DFT results

* silver scandium oxide (AgScO$_{2}$) (#194), carriers: electrons: full matrix elements in PBEsol, on HSE06's bands electron mobility from full matrix elements 85 cm²/(V s)
* potassium palladium oxide (K$_{2}$PdO$_{2}$) (#71): full matrix elements in PBEsol, on HSE06's bands electron mobility from full matrix elements 2 cm²/(V s)